r2SCAN+D4 predicts that TiS3 (space group P21/m) has a barrier to sliding of 2.28 meV/Å² and a barrier to sliding, at the harder gap if there are two of 2.28 meV/Å².
r2SCAN+rVV10 gives AgAlP2Se6 (space group P312) a barrier to sliding of 1.17 meV/Å².
r2SCAN+D4 gives TaPtTe5 (space group Cmcm) a barrier to sliding of 2.46 meV/Å² and a barrier to sliding, at the harder gap if there are two of 2.46 meV/Å².
r2SCAN+rVV10 gives InSbSe3 (space group P2_1/m) a barrier to sliding of 1.54 meV/Å² and a barrier to sliding, at the harder gap if there are two of 1.54 meV/Å².
r2SCAN+D4 gives Ge2AsTe3Cl (space group R-3m) a barrier to sliding of 1.58 meV/Å² and a barrier to sliding, at the harder gap if there are two of 1.68 meV/Å².
r2SCAN+rVV10 gives TaNi2Te2 (space group Pnma) a barrier to sliding of 1.41 meV/Å² and a barrier to sliding, at the harder gap if there are two of 1.41 meV/Å².
r2SCAN+D4 gives Zr2PSe2 (space group P6_3mc) a barrier to sliding of 0.94 meV/Å² and a barrier to sliding, at the harder gap if there are two of 0.94 meV/Å².
r2SCAN+D4 predicts that ZrTiSe4 (space group P2/m) has a barrier to sliding of 2.31 meV/Å² and a barrier to sliding, at the harder gap if there are two of 2.31 meV/Å².
r2SCAN+D4 gives TiNbTe4 (space group C2/m) a barrier to sliding of 2.40 meV/Å² and a barrier to sliding, at the harder gap if there are two of 2.40 meV/Å².
r2SCAN+D4 predicts that GaGe2Si15Te2 (space group Cmc2_1) has a barrier to sliding of 0.85 meV/Å².
r2SCAN+rVV10 predicts that Ta4S (space group P4/nmm) has a barrier to sliding of 16.03 meV/Å² and a barrier to sliding, at the harder gap if there are two of 16.03 meV/Å².
r2SCAN+rVV10 predicts that rhombohedral Sb2Te3 has a barrier to sliding of 2.81 meV/Å².
r2SCAN+rVV10 predicts that Ga2S3 (space group P-3m1) has a barrier to sliding of 2.20 meV/Å².
r2SCAN+rVV10 predicts that Nb3SiSe6 (space group Pnma) has a barrier to sliding of 1.94 meV/Å² and a barrier to sliding, at the harder gap if there are two of 1.94 meV/Å².
r2SCAN+rVV10 gives HfP2S6 (space group R3) a barrier to sliding of 1.19 meV/Å² and a barrier to sliding, at the harder gap if there are two of 1.19 meV/Å².